Re2Al (I4/mmm); PET-OMATPES (a learned potential that was trained on r2SCAN), at its own relaxed structure and not DFT's; unit cell volume (6 atoms) 85.38 Å³; volume per atom 14.23 Å³
Ga5P3Se3 (Pmm2); PET-MAD-S 1.6 (machine-learned potential); unit cell volume (11 atoms) 245.9 Å³; volume per atom 22.36 Å³
TmMnGe (Pnma); r2SCAN; unit cell volume 229.4 Å³; number of formula units Z 4
Ti2Cd (I4/mmm); LDA; unit cell volume 101.3 Å³; number of atoms in the cell 6
BaPt5 intermetallic (P6/mmm, No. 191); PBE; unit cell volume 119.0 Å³; number of formula units Z 1
NaAs2S3 (Cm, No. 8); r2SCAN+rVV10; unit cell volume 635.3 Å³; number of atoms in the cell 24
ordered Sn0.125Ge0.125Si0.75 (Amm2, No. 38); GFN1-xTB (tight binding); unit cell volume (16 atoms) 371.0 Å³
InGaS2Se (Cm, No. 8); HSE06; unit cell volume (10 atoms) 256.0 Å³
MgGe3S2Se2 (R-3m, No. 166); HISS; unit cell volume (hexagonal axes, Z = 3) 492.5 Å³
lutetium tantalum niobium oxide Lu2TaNbO8 (C2, No. 5); MACE-MPA-0 (machine-learned potential); unit cell volume 289.8 Å³; number of formula units Z 2; volume per atom 12.07 Å³
V3Sn2O9 (Cc); PBE+U; unit cell volume (Z = 4) 826.0 Å³
Ti2Co intermetallic (I4/mmm, No. 139); HSE03; unit cell volume 88.90 Å³; number of atoms in the cell 6
magnesium zinc oxide Mg3ZnO4 (Cmmm, No. 65); PET-OMat-S (machine-learned potential); unit cell volume 156.5 Å³; number of formula units Z 2
lutetium orthoaluminate (R3m, No. 160); SevenNet-0 (machine-learned potential); unit cell volume (hexagonal axes, 15 atoms) 171.4 Å³
AuZn4 (I4/m); r2SCAN+rVV10; unit cell volume (Z = 2) 144.1 Å³
CoS2 (Pa-3); revTPSS; unit cell volume (12 atoms) 164.0 Å³
scandium tantalum sulfide Sc3Ta2S10 (C2/m, No. 12); r2SCAN+D4; unit cell volume 1294 Å³; number of formula units Z 4
Ta3Pd intermetallic (Pm-3n, No. 223); AM05; unit cell volume 134.8 Å³; number of formula units Z 2
Ti3Ag (Pm-3n); OFR2; unit cell volume (8 atoms) 131.4 Å³; volume per atom 16.42 Å³
tantalum monophosphide (I41md, No. 109); PBEsol; unit cell volume (8 atoms) 124.0 Å³
hafnium sulfide Hf5S (C2/m, No. 12); GAM; unit cell volume 254.3 Å³; number of atoms in the cell 12
LuTl intermetallic (Pm-3m, No. 221); r2SCAN; unit cell volume (2 atoms) 51.08 Å³
HfBe2 intermetallic (P6/mmm, No. 191); r2SCAN; unit cell volume 39.18 Å³; number of formula units Z 1
copper nickel zinc sulfide CuNiZn2S8 (P-1, No. 2); PET-OMat-S (machine-learned potential); unit cell volume 201.8 Å³; number of formula units Z 1
U3RuRh2Sn3 (P-6); r2SCAN; unit cell volume 190.4 Å³; number of atoms in the cell 9
ordered SnTaTe0.25Se0.75 (I4mm, No. 107); HSE06+D3(BJ); unit cell volume 514.2 Å³; number of atoms in the cell 24
lithium aluminium oxide (P41212, No. 92); r2SCAN; unit cell volume (16 atoms) 166.2 Å³
Rb2HgF5 (P4/mmm); PET-MAD-S 1.6 (machine-learned potential); unit cell volume 167.5 Å³; number of formula units Z 1
CsPtGe (Cmce); r2SCAN; unit cell volume (24 atoms) 789.6 Å³
ordered Al2Sb0.5As0.5Bi (I-4, No. 82); WC; unit cell volume (16 atoms) 466.1 Å³
YCdNS (R-3m); HSE06+D3(BJ); unit cell volume (hexagonal axes, 24 atoms) 446.1 Å³; volume per atom 18.59 Å³
Zr (Fm-3m); PET-MAD-S 1.6 (machine-learned potential); unit cell volume 94.50 Å³; number of atoms in the cell 4; volume per atom 23.63 Å³